VPdNi2Ge2 in P4mm by GGA-PBEsol → cell volume 78.65 Å³, number of atoms in the cell 6
AuF2 in C2/m by HSE → cell volume (12 atoms) 228.7 Å³
HgS in P63mc by GGA-PBE → cell volume 322.8 Å³, number of formula units Z 6
α-SnO in P4/nmm by rVV10 → cell volume 74.85 Å³, number of atoms in the cell 4
CdHgSSe in R3m by DFT-LDA → cell volume (hexagonal axes) 313.6 Å³, number of formula units Z 3
Hf$_5$Pt$_2$Cu$_3$In$_3$Sn$_2$ in Cm by r2SCAN+rVV10 → cell volume 602.1 Å³, number of formula units Z 2
Li$_2$TaNbO$_6$ in R3 by GGA-PBE → cell volume (hexagonal axes, 30 atoms) 325.5 Å³
Na$_2$AuAs in Cmcm by r2SCAN+rVV10 → cell volume 351.5 Å³, number of atoms in the cell 16
Bi$_2$OSe$_2$ in P4/nmm by r2SCAN+rVV10 → cell volume (Z = 2) 238.6 Å³
BaCuCrTe$_3$ in P2$_1$/m by r²SCAN → cell volume (12 atoms) 346.3 Å³
Ba$_2$CaPbSe$_4$ in P2/m by optPBE-vdW → cell volume 261.1 Å³, number of formula units Z 1
Zr$_2$N in P4$_2$/mnm by MS-PBEl → cell volume (6 atoms) 96.97 Å³, volume per atom 16.16 Å³
RuCo4Ni in Amm2 by CHGNet 0.3.0 (machine-learned potential) → cell volume (12 atoms) 136.6 Å³
BaRh$_2$Sb in P6$_3$/mmc by r2SCAN+rVV10 → cell volume 194.7 Å³, number of atoms in the cell 8
MgZn2-type BaMg$_2$ by r²SCAN → cell volume (Z = 4) 405.8 Å³
KLiPdSb$_2$ in Cmcm by r2SCAN+rVV10 → cell volume 514.6 Å³, number of atoms in the cell 20